- P42/mnm IrO2(100) on Cm AlGa3N4(010) [wurtzite (11-20)]: r2SCAN+rVV10 shortest distance across the interface 1.49 Å, interface dipole Δ 1.40 eV
- In<sub>2</sub>NiPd<sub>9</sub> in P4/mmm: DFT-r2SCAN E<sub>f</sub> -0.30 eV/atom
- Rb2TaBr4F2 in C2/m: r2SCAN+rVV10 V<sub>zz</sub> at the Rb nucleus -0.71 ×10²¹ V/m², asymmetry parameter of the electric field gradient at Rb 0.57, magnitude of C<sub>Q</sub>(Rb) 2.30 MHz, highest nuclear quadrupole resonance frequency of rubidium 1.21 MHz, V<sub>zz</sub> at the Ta nucleus -25.0 ×10²¹ V/m², asymmetry parameter of the electric field gradient at Ta 0.06
- B<sub>3</sub>WY in P2<sub>1</sub>/m: DFT-r2SCAN average interband dielectric loss factor ε″ over the 800–2500 nm band 31
- rhombohedral Sb2Te3 in R-3m, Sb on Te's site, site 6c at 0 0 0.21: r2SCAN+rVV10 with HSE06 band edges (-/0) acceptor level above the valence band 0.00 eV, (-/0) acceptor level below the conduction band 0.43 eV
- LaYMgZn in F-43m: DFT-r2SCAN optical reflectivity R at 450 nm 57 %, optical reflectivity R at 550 nm 52 %, optical reflectivity R at 633 nm 56 %, optical reflectivity R at 650 nm 56 %
- Ba<sub>5</sub>O<sub>2</sub>Sb<sub>2</sub> in P4/mmm: r2SCAN+rVV10 electron effective mass m* 0.30 mₑ
- CrO<sub>2</sub> (chromium dioxide) in C2/m: r2SCAN+U E<sub>f</sub> -2.02 eV/atom; vs experiment: CrO2 (P42/mnm): formation enthalpy -610 kJ/mol (298 K)
- Ca<sub>3</sub>O<sub>4</sub>Zn in Pmn2<sub>1</sub>: DFT-HSE06 theoretical E<sub>g</sub>^dir 4.18 eV, theoretical E<sub>gap</sub> with SO coupling 3.98 eV
- AgH<sub>4</sub>Tl<sub>3</sub> in Imm2, on the lattice of Cs3AgH4: DFT-r2SCAN mean distance to the closest neighbouring atom 2.146 Å, mean distance between the Tl site and its first-shell neighbors 3.048 Å
- RhLa4Te2Se in P2/m: r2SCAN+rVV10 N(E<sub>F</sub>) 0.72 per eV per atom
- C<sub>12</sub>H<sub>9</sub>ClN<sub>2</sub>O in P-1: r2SCAN+rVV10 E_above_hull 257 meV/atom, atomisation energy per atom 5.19 eV/atom, density ρ 1.54 g/cm³